Simulation summary

monolayer GaS on NiSi2(111) by r2SCAN+rVV10 => unrelaxed work of separation 0.288 J/m², spacing 3.27 Å, work function of the contact 4.53 eV, change of vacuum level on adding the sheet -0.0813 eV
Ga1 Mg2 Sn2 (space group #36) by r2SCAN => width of hyperbolic range 0.00 eV, mean interband ε2 from 800 to 2500 nm 96
ordered In0.5Ga0.5Se, 2D sheet by SCAN (remark: doubtful: it includes the strain energy of another functional's geometry) => formation energy -0.58 eV per atom
Pt4 Ru2 Sc5 Zr1 (space group #139) by r2SCAN+D3(BJ)+SOC => density of states within about 0.4 eV of the Fermi level 0.475 states/eV per atom, energy of mixing from Sc3RuPt2 and Zr3RuPt2 in the P4/mmm structure 18.06 meV/atom